Computed values

Compound & Space group & Method & Remark & E$_{MAE}$ (easy axis > 0) [meV atom⁻¹] & E$_{MCA}$/V (easy axis positive) [MJ/m³] \\
\hline
Fe$_4$PtPdNi$_2$ & Cmmm & DFT (PBEsol) & doubtful & -0.078 & -1.040 \\
HfFe6Ir & P4/mmm & DFT (PBEsol) & doubtful & -0.118 & -1.510 \\